Computed values

Cs2Ag2F9 (C2/m); r2SCAN (remark: the magnetic order is undecided); net magnetic moment: 1.00 μB per formula unit
La2CuAl7 (I4/mmm); r2SCAN; net magnetic moment: 0.00 μB per formula unit
Nb3Br8 (R-3m); r2SCAN+rVV10 (remark: in its own antiferromagnetic order); net magnetic moment: 0.00 μB per formula unit
LaZnFeO4 (R3m); PBEsol (remark: another spin order may be lower); net magnetic moment: 4.01 μB per formula unit
Co12NiPd3 (P-6m2); PBEsol (remark: another spin order may be lower); net magnetic moment: 21.48 μB per formula unit
NiGa5 (I4/mcm); r2SCAN; net magnetic moment: 0.00 μB per formula unit
Ti7Bi2 (P-62m); r2SCAN; net magnetic moment: 0.04 μB per formula unit
Cs2AgMoCl6 (R-3m); r2SCAN+U+rVV10; net magnetic moment: 0.00 μB per formula unit
Nb4CrFeB4 (P4/m); HSE06 (remark: another spin order may be lower); net magnetic moment: 2.17 μB per formula unit
monoclinic wolframite ScNbO4; r2SCAN; net magnetic moment: 0.00 μB per formula unit
Ni2CuZn (Pmma); r2SCAN (remark: the magnetic order is undecided); net magnetic moment: 0.55 μB per formula unit
Li2ZnSi (P6_3/mmc); r2SCAN+rVV10; net magnetic moment: 0.00 μB per formula unit
Ba2CuTeO6 (C2/m); MS2 (remark: in its own antiferromagnetic order); net magnetic moment: 0.00 μB per formula unit
CsNaSb2S4 (P2/c); r2SCAN+rVV10; net magnetic moment: 0.00 μB per formula unit
SrZr3CS5 (P-1); r2SCAN; net magnetic moment: 0.00 μB per formula unit
RaCaSn (Pnma); PBE; net magnetic moment: 0.00 μB per formula unit
C16Co2F24Se8 (P-1); r2SCAN+rVV10 (remark: another spin order may be lower); net magnetic moment: 2.0 μB per formula unit
HgPbBi (P3m1); LDA; net magnetic moment: 0.00 μB per formula unit
L10 CoNi (P4/mmm); PBEsol; net magnetic moment: 2.40 μB per formula unit
EuAgW2O8 (C2/m); r2SCAN; net magnetic moment: 6.0 μB per formula unit
Y3MnO (P4/mbm); v2-sregTM (remark: another spin order may be lower); net magnetic moment: 3.21 μB per formula unit
TiNi8Rh3Pt5Zn2Al13 (P1); r2SCAN; net magnetic moment: 0.00 μB per formula unit
BaBi2Po7 (R-3m); r2SCAN+rVV10; net magnetic moment: 0.00 μB per formula unit
ZrTi2Cu2Zn2 (C2/m); r2SCAN; net magnetic moment: 0.00 μB per formula unit
Rb3AuSn4 (Pmmn); r2SCAN+rVV10; net magnetic moment: 0.00 μB per formula unit
Rb2TcIBr5 (I4mm); r2SCAN+rVV10; net magnetic moment: 0.00 μB per formula unit
Ba4PtBi2 (I-42d); r2SCAN+rVV10; net magnetic moment: 0.00 μB per formula unit
YFe3 (R-3m); PBE; net magnetic moment: 5.43 μB per formula unit
Y3Co6Sn5 (Immm); r2SCAN; net magnetic moment: 0.00 μB per formula unit
Te2Cl (C2/m); r2SCAN; net magnetic moment: 0.00 μB per formula unit
GdInS2 (R-3m); PBEsol (remark: another spin order may be lower); net magnetic moment: 7.0 μB per formula unit
Zr3Co6AlIn2 (Immm); r2SCAN (remark: another spin order may be lower); net magnetic moment: 3.18 μB per formula unit